Computed values

According to DFT (r2SCAN), TaMn2Pt3 in P4/mmm has a shear elastic modulus of 103 GPa, an elastic modulus of 264 GPa, a Poisson's ratio ν of 0.28, a density of 15.9 g/cc, a modulus of hydrostatic compression of 201 GPa and a universal anisotropy index (5G_V/G_R + K_V/K_R − 6) of 0.50.

According to r2SCAN+rVV10, YZnPO in R-3m has a shear elastic modulus of 63 GPa and an elastic modulus of 159 GPa.

At the DFT (r2SCAN) level, LuIn3O6 in Ia-3 shows a shear elastic modulus of 64 GPa and an elastic modulus of 169 GPa.

According to DFT (r2SCAN), Ti3AuO in Pm-3m has a shear elastic modulus of 82.6 GPa, an elastic modulus of 215 GPa, a Poisson's ratio ν of 0.30, a density of 8.50 g/cc, a modulus of hydrostatic compression of 179 GPa and a universal anisotropy index (5G_V/G_R + K_V/K_R − 6) of 0.01.

According to DFT (r2SCAN), Ba2ZnF6 in Cmce has a shear elastic modulus of 29.5 GPa, an elastic modulus of 77.6 GPa, a Poisson's ratio ν of 0.32, a density of 5.56 g/cc, a modulus of hydrostatic compression of 70.1 GPa and a universal anisotropy index (5G_V/G_R + K_V/K_R − 6) of 0.37.

At the DFT (r2SCAN) level, Pd3AuBi in P21/m shows a shear elastic modulus of 27.3 GPa, an elastic modulus of 76.9 GPa, a Poisson's ratio ν of 0.41, a density of 13.8 g/cc, a modulus of hydrostatic compression of 139 GPa and a universal anisotropy index (5G_V/G_R + K_V/K_R − 6) of 0.46.

According to r2SCAN+U, Ca3YMn4O12 in Pm has a shear elastic modulus of 92.8 GPa, an elastic modulus of 239 GPa, a Poisson's ratio ν of 0.29, a density of 4.87 g/cc, a modulus of hydrostatic compression of 186 GPa and a universal anisotropy index (5G_V/G_R + K_V/K_R − 6) of 0.16.

According to DFT (r2SCAN), Cr4Ge2CN in P-3m1 has a shear elastic modulus of 85.2 GPa, an elastic modulus of 217 GPa, a Poisson's ratio ν of 0.27, a density of 6.68 g/cc, a modulus of hydrostatic compression of 157 GPa and a universal anisotropy index (5G_V/G_R + K_V/K_R − 6) of 0.26.

According to DFT (r2SCAN), ScZr3C3O in P4/mmm has a shear elastic modulus of 168 GPa and an elastic modulus of 401 GPa.

At the r2SCAN+rVV10 level, Ba6PS2I3 in C2/m shows a shear elastic modulus of 17.6 GPa, an elastic modulus of 45.1 GPa, a Poisson's ratio ν of 0.28, a density of 4.80 g/cc, a modulus of hydrostatic compression of 33.9 GPa and a universal anisotropy index (5G_V/G_R + K_V/K_R − 6) of 2.3.

According to DFT (r2SCAN), LaYPtZn in Amm2 has a shear elastic modulus of 19.8 GPa, an elastic modulus of 54.4 GPa, a Poisson's ratio ν of 0.37, a density of 8.26 g/cc, a modulus of hydrostatic compression of 71.5 GPa and a universal anisotropy index (5G_V/G_R + K_V/K_R − 6) of 0.64.

According to r2SCAN+rVV10, AgInGeTe4 in I-4 has a shear elastic modulus of 17.0 GPa, an elastic modulus of 43.4 GPa, a Poisson's ratio ν of 0.28, a density of 5.96 g/cc, a modulus of hydrostatic compression of 32.5 GPa and a universal anisotropy index (5G_V/G_R + K_V/K_R − 6) of 0.89.